r²SCAN predicts that K₃Sb₇O₉S₃ [No. 173] has an EFG tensor eigenvalue Vzz for K of 3.67 ×10²¹ V/m², a potassium electric field gradient (EFG) asymmetry parameter of 0.49, a magnitude of e²qQ/h at the K site of 5.35 MHz, a highest K NQR frequency of 2.78 MHz, an EFG tensor eigenvalue Vzz for S of 12.3 ×10²¹ V/m² and a sulfur electric field gradient (EFG) asymmetry parameter of 0.19.

LDA gives V₃AlN₂ [No. 194] (remark: doubtful: it includes the strain energy of another functional's geometry) a formation enthalpy of -1.14 eV/atom.

r²SCAN with hybrid band edges gives a Si₀.₉B₀.₁O₁.₉₅/1L WSe₂ gate stack (remark: a learned potential made the glass; this method failed its lab check) an electron barrier height of 2.631 eV and a hole barrier height of 5.627 eV.

r²SCAN gives La2FeRh3As4 [P-4m2] a N(EF) of 0.42 per eV per atom.

r²SCAN gives the (010) surface of GaP3O9 [P21/c] (ending in O over PO, from the bulk band edges) a surface ionization potential (IP) of 9.79 eV.

r²SCAN predicts that La₈FeGa₂ [No. 12] has a formation enthalpy of -0.20 eV/atom.

HSE gives LiSbS [No. 129] a computed band gap of 0.00 eV.

r²SCAN + SOC predicts that Cs₃SnPSe₇ [No. 2] has a VB spin splitting of 0.00 meV, a spin-splitting parameter α of the valence band of 0.00 eV Å, a magnitude of the conduction-band spin splitting of 0.00 meV and a spin-splitting coefficient α for conduction electrons of 0.00 eV Å.

r²SCAN predicts that YMgIr₄ [No. 216] has a modulus of elasticity in shear of 57.0 GPa, a Young's modulus of elasticity of 157 GPa, a Poisson ratio of 0.38, a density of 14.3 g/cm^3, an incompressibility K of 211 GPa and an elastic anisotropy index Aᵁ of 2.0.

r²SCAN+U gives NiTiO3 [P1] a hole effective mass along [1−10] of 2.4 mₑ and a mh* at 4° from [110] of 48 mₑ.

HSE gives Pb₄HgSTe₄ [No. 160] a conduction-band effective mass of 0.50 mₑ.

WC predicts that Bi₂Si₃O₉ [No. 176] ((10-10) in-plane biaxial strain of +1.5%, no out-of-plane cell relaxation) has a computed direct gap Eg,dir of 3.563 eV.

HSE gives a substitutional Li impurity at the Zn site (Li_Zn) in Cd₃ZnTe₄ [No. 215] a (0/-1) thermodynamic transition level above the valence band edge of 0.08 eV and a (0/-1) thermodynamic transition level below the conduction band edge of 1.63 eV.

r²SCAN+U gives the (1 1 0) face of rutile nickel(II) fluoride [No. 136] (F-terminated, with Ni₂F₂ beneath, from the bulk band edges) an E_vac − E_CBM of 4.03 eV.

revPBE+D3 predicts that layered perovskite strontium pyroniobate [No. 36] has an electronic part of the relative permittivity (εel) of 4.65.

r²SCAN+U shifted to the HSE06 gap predicts that SrCo(PO₄)₂ [No. 148] has a computed optical absorption onset relative to Eg of 0.10 eV, a direct-transition absorption onset at α = 10 × 10⁴ cm⁻¹ of 2.62 eV, an α_dir(589 nm) of 0.00 per μm and an ideal solar conversion efficiency of a 0.5 micron thick PV cell without phonon-assisted absorption of 11.4 %.

r²SCAN predicts that HfZr₆Rh₂ [No. 12] has a modulus of elasticity in shear of 42.1 GPa, a Young's modulus of elasticity of 113 GPa, a Poisson ratio of 0.34, a density of 8.45 g/cm^3, an incompressibility K of 117 GPa and an elastic anisotropy index Aᵁ of 0.31.

GGA-PBEsol predicts that CoPt4 [I4/mmm] (+1.6% biaxial strain in the (001) plane, other dimensions held) (remark: doubtful) has a magneto-crystalline anisotropy energy per atom (positive values indicate an easy axis) of 0.214 meV/atom, a MAE per unit volume (positive for easy-axis anisotropy) of 2.343 MJ/m³ and a strain energy of 13.22 meV/atom.

r²SCAN gives Sr₂Au₃Zn₄Ga [No. 115] a spectral width of the hyperbolic regime of 0.00 eV and an average interband ε₂ between 800 and 2500 nm of 39.

r²SCAN+U predicts that ZnMo₂O₄ [No. 227] has an elongation of the equilibrium crystal habit of 1, a flatness of the Wulff construction of 1, a weighted surface energy of the Wulff shape of 1.69 J/m^2, a formation energy at a particle size of 5 nm of -1.723 eV/atom and a Wulff crystal sphericity of 0.97.

vdW-DF predicts that La8SbP3Te4 [R-3m] has a DOS near EF (about ±0.4 eV) of 0.453 states/eV per atom.

HSE gives zinc selenate [No. 31] a computed direct band gap of 4.62 eV and a computed band gap including spin-orbit coupling of 4.53 eV.

r²SCAN predicts that MnNi₆Al [No. 123] has a formation enthalpy of -0.30 eV/atom.

r²SCAN+rVV10 shifted to the HSE06 gap predicts that disulfur dichloride [No. 43] has an index of refraction for a-polarized light (589 nm) of 2.10, a refractive index nb at 589 nm of 2.18 and a refractive index for 589 nm light polarised parallel to the c-axis of 2.04.

r²SCAN predicts that Pb₂(SeO₄)F₂ [No. 15] has an average on-site harmonic force constant for lead of 85 N/m, an average on-site harmonic force constant for selenium of 905 N/m, an average on-site harmonic force constant for oxygen of 240 N/m and an average on-site harmonic force constant for fluorine of 51 N/m.

r²SCAN predicts that barium nitridoborate [No. 19] has a dimensionless Fröhlich coupling strength for electrons of 4.09, a stabilisation energy of the electron polaron of 168 meV, a Fröhlich α (holes) of 10.4 and an effective longitudinal optical phonon frequency of 38 meV.

r²SCAN+rVV10 predicts that C₉H₁₂N₂O₅ [No. 4] has an effective hole mass along a direction 3° from the a axis of 12 mₑ and a hole effective mass along [010] of 13 mₑ.

HSE gives a substitutional P impurity at the Si site (P_Si) in CuInSiS₄ [No. 82] a (+1/-1) thermodynamic transition level above the valence band edge of 2.23 eV and a (+1/-1) thermodynamic transition level below the conduction band edge of 0.49 eV.

r²SCAN+U gives Sr2PbPuO6 [P21/c] a magnetic moment of 0.00 μB per atom.

GGA-PBEsol gives Co2VAl [Fm-3m] a majority-spin plasma energy of 2.7 eV, a N(EF) for majority spin of 0.44 per eV per atom, an electron-phonon coupling strength in the majority-spin channel of 0.37, a λtr (majority spin) of 0.40, a plasma frequency of the minority-spin carriers of 0.50 eV and a minority-spin electronic density of states N_↓(EF) of 0.016 per eV per atom.

HSEsol predicts that MnFeS₂ [No. 115] ((001)-plane biaxial strain: -1%) (remark: not the ground state; doubtful) has a magnetic moment of 0.25 μB per atom.

DD-RSH-CAM predicts that NaAgS [No. 67] has a computed direct gap Eg,dir of 4.373 eV.